DFT results

Formula	Symmetry	Theory	Result
orthorhombic Cs2PdPt	Amm2	r2SCAN+rVV10	volume of the conventional unit cell 278.0 Å³; number of formula units Z 2
trigonal MoSSe	P3m1	rev-vdW-DF2	volume of the conventional unit cell (Z = 1) 56.84 Å³; volume per atom 18.95 Å³
tetragonal WTeO6	P4/mmm	MACE-MPA-0 (machine-learned potential)	volume of the conventional unit cell (8 atoms) 113.7 Å³
rhombohedral CoPd	R-3m	PBEsol	volume of the conventional unit cell (hexagonal axes, 6 atoms) 76.92 Å³
MgZnTe2	R3m	PBEsol	volume of the conventional unit cell (hexagonal axes) 367.3 Å³; number of formula units Z 3
Sr2CaNpN4	Fmm2	r²SCAN	volume of the conventional unit cell 524.8 Å³; number of atoms in the cell 32
rhombohedral HfZrTi2N4	R3m	r²SCAN	volume of the conventional unit cell (hexagonal axes) 256.5 Å³; number of formula units Z 3
monoclinic LiBe4AlN4	P2/m	r²SCAN	volume of the conventional unit cell (10 atoms) 69.60 Å³; volume per atom 6.960 Å³
anatase-type ZrO2	I41/amd	TM	volume of the conventional unit cell (Z = 4) 173.2 Å³; volume per atom 14.43 Å³
Rb2HgSnTe4	I-42m	r2SCAN+rVV10	volume of the conventional unit cell (Z = 2) 573.1 Å³
monoclinic CrTeSe4	P2/c	r2SCAN+rVV10	volume of the conventional unit cell 288.4 Å³; number of formula units Z 2; volume per atom 24.03 Å³
GaSb3S2Se2Te2	Cm	rev-vdW-DF2	volume of the conventional unit cell (20 atoms) 543.1 Å³